| compound | symmetry | functional | magnetic moment [μB per formula unit] |
|---|---|---|---|
| SrIr2GaSi | P4/nmm | DFT-r2SCAN | 0.00 |
| scheelite-type YVO4 | I41/a | DFT-r2SCAN | 0.00 |